Task: estimate the DFT-r2SCAN result for Ba16Zr3Ti12IrO48 [R3m].
Answer: unit cell volume (hexagonal axes) 3202 Å³, number of formula units Z 3 and volume per atom 13.34 Å³

Task: estimate the DFT-r2SCAN result for Zn4SiGeO8 [F-43m].
Answer: unit cell volume (56 atoms) 558.9 Å³

Q: What does DFT-HSE06 give for PdCuSn6 [P-1, No. 2]?
A: The cell volume V (8 atoms) is 190.9 Å³.

Task: estimate the DFT-r2SCAN result for Hf2TaCo9 [R-3m, No. 166].
Answer: volume of the conventional unit cell (hexagonal axes, 36 atoms) 440.9 Å³

Task: estimate the RPBE result for B2 AuZn [Pm-3m, No. 221].
Answer: volume of the conventional unit cell 33.46 Å³, number of atoms in the cell 2 and volume per atom 16.73 Å³

Q: What does PET-OMat-S (machine-learned potential) give for theta-CuGa2 [P4/mmm, No. 123]?
A: The cell volume V is 47.42 Å³, the number of formula units Z is 1 and the volume per atom is 15.81 Å³.

Task: estimate the r²SCAN+rVV10 result for anatase TiO2 [I41/amd].
Answer: volume of the conventional unit cell 136.5 Å³ and number of formula units Z 4

Q: What does r²SCAN+rVV10 give for GaGeSb [P-3m1, No. 164]?
A: The cell volume is 159.8 Å³, the number of atoms in the cell is 6 and the volume per atom is 26.64 Å³.

Task: estimate the DFT-PBEsol result for La2AsO2 [I4/mmm].
Answer: conventional cell volume 207.5 Å³ and number of atoms in the cell 10

Task: estimate the DFT (LDA) result for ZrTi2C2 [R-3m, No. 166].
Answer: conventional cell volume (hexagonal axes, Z = 3) 191.4 Å³ and volume per atom 12.76 Å³

Task: estimate the optB88-vdW result for CrFe2Pd2 [I4/mmm, No. 139] (remark: doubtful).
Answer: cell volume V (Z = 2) 130.2 Å³ and volume per atom 13.02 Å³

Q: What does r²SCAN+SOC give for RhIrCu4 [P4/mmm]?
A: The unit-cell volume (Z = 1) is 74.66 Å³.

Q: What does DFT-r2SCAN give for Zr3O [Pmma, No. 51]?
A: The unit cell volume (8 atoms) is 142.4 Å³.

Q: What does DFT (LDA) give for TiMnIrGe [F-43m, No. 216]?
A: The volume of the unit cell (Z = 4) is 204.7 Å³ and the volume per atom is 12.79 Å³.

Task: estimate the PET-OMAD-S (machine-learned potential) result for NbAg [Pm-3m, No. 221].
Answer: conventional cell volume 34.82 Å³ and number of atoms in the cell 2

Q: What does DFT-PBEsol give for tantalum nitride (TaN) [P6_3/mmc, No. 194]?
A: The conventional cell volume is 42.49 Å³ and the number of atoms in the cell is 4.